Simulation summary

SrCa5O6 [C2/m], holes / r2SCAN with spin–orbit coupling / Seebeck coefficient at 300 K (doping 1e+18 per cm³): 652 μV/K / Seebeck coefficient at 300 K (doping 1e+19 per cm³): 454 μV/K / Seebeck coefficient at 300 K (doping 1e+20 per cm³): 265 μV/K / Seebeck coefficient at 300 K (doping 1e+21 per cm³): 112 μV/K
sulvanite copper niobium selenide, p-type conduction / r2SCAN with spin–orbit coupling / Seebeck coefficient at 300 K (doping 1e+18 per cm³): 554 μV/K / Seebeck coefficient at 300 K (doping 1e+19 per cm³): 359 μV/K / Seebeck coefficient at 300 K (doping 1e+20 per cm³): 182 μV/K / Seebeck coefficient at 300 K (doping 1e+21 per cm³): 64 μV/K
beta-germanium(IV) selenide, p-type conduction / hybrid DFT (HSE06) / Seebeck coefficient at 300 K (doping 1e+18 per cm³): 583 μV/K / Seebeck coefficient at 300 K (doping 1e+19 per cm³): 385 μV/K / Seebeck coefficient at 300 K (doping 1e+20 per cm³): 190 μV/K / Seebeck coefficient at 300 K (doping 1e+21 per cm³): 40 μV/K
RbSbS2 [P-1], holes / r2SCAN with spin–orbit coupling / Seebeck coefficient at 300 K (doping 1e+18 per cm³): 705 μV/K / Seebeck coefficient at 300 K (doping 1e+19 per cm³): 507 μV/K / Seebeck coefficient at 300 K (doping 1e+20 per cm³): 310 μV/K / Seebeck coefficient at 300 K (doping 1e+21 per cm³): 118 μV/K
monoclinic strontium gallate [P2_1/c, no. 14], p-type conduction / HSE06 with spin–orbit coupling (remark: The holes are so heavy that they may hop rather than move in bands, which the calculation assumes) / Seebeck coefficient at 300 K (doping 1e+18 per cm³): 740 μV/K / Seebeck coefficient at 300 K (doping 1e+19 per cm³): 542 μV/K / Seebeck coefficient at 300 K (doping 1e+20 per cm³): 342 μV/K / Seebeck coefficient at 300 K (doping 1e+21 per cm³): 130 μV/K
triclinic La2W2O9, p-type conduction / r2SCAN with spin–orbit coupling / Seebeck coefficient at 300 K (doping 1e+18 per cm³): 662 μV/K / Seebeck coefficient at 300 K (doping 1e+19 per cm³): 463 μV/K / Seebeck coefficient at 300 K (doping 1e+20 per cm³): 267 μV/K / Seebeck coefficient at 300 K (doping 1e+21 per cm³): 81 μV/K
tetragonal ordered Hg0.5Cd0.5S [P-4m2, no. 115], p-type conduction / HSE06 with spin–orbit coupling / Seebeck coefficient at 300 K (doping 1e+18 per cm³): 577 μV/K / Seebeck coefficient at 300 K (doping 1e+19 per cm³): 380 μV/K / Seebeck coefficient at 300 K (doping 1e+20 per cm³): 192 μV/K / Seebeck coefficient at 300 K (doping 1e+21 per cm³): 59 μV/K
La3YS6 [R-3], electrons / r2SCAN with spin–orbit coupling / Seebeck coefficient at 300 K (doping 1e+18 per cm³): -692 μV/K / Seebeck coefficient at 300 K (doping 1e+19 per cm³): -494 μV/K / Seebeck coefficient at 300 K (doping 1e+20 per cm³): -296 μV/K / Seebeck coefficient at 300 K (doping 1e+21 per cm³): -99 μV/K